DFT results

ScPtPdIn [F-43m], -3.6% biaxial strain in the (111) plane / PBEsol+DMFT / electronic heat capacity coefficient γ: 4.372 mJ/(mol K²)
Ca2Ni [Pnma] / r2SCAN+rVV10 / energy above hull: 9 meV/atom / cohesive energy: 3.17 eV/atom / states at Fermi level: 0.66 per eV per atom / unenhanced Sommerfeld coefficient: 4.65 mJ/(mol K²) / density: 2.69 g/cm³